ordered Sr0.5Ca0.5F2 [R-3m] was studied in DFT (r2SCAN), where its specific heat at constant volume at 298 K equals 0.654 kJ/(kg K).
Within r2SCAN+rVV10, Fr2NaCmBr6 [Fm-3m] is found to have a specific heat at constant volume at 298 K of 0.205 kJ/(kg K).
Within r2SCAN+rVV10, BiB4O6(OH)3 [P-1] is found to have a specific heat at constant volume at 298 K of 0.538 kJ/(kg K).
MgNiF4 [I41md] was studied in r2SCAN+U, where its specific heat at constant volume at 298 K equals 0.771 kJ/(kg K).